Calculated properties

tetragonal cesium uranate (I4/mmm) by r²SCAN -> mean atomic volume 21 Å³/atom
monoclinic Y2TbRb3S6 (C2/m) by r2SCAN+rVV10 (remark: 4f levels left out) -> calculated VBM–CBM gap 2.6 eV
rhombohedral Al4CoRu2 (R-3m), +2% uniaxial deformation along [11-20] by r2SCAN+SOC -> DOS near EF (about ±0.2 eV) 0.493 states/eV per atom
GdRu3B2 (P6/mmm) by r²SCAN -> calculated VBM–CBM gap 0.0 eV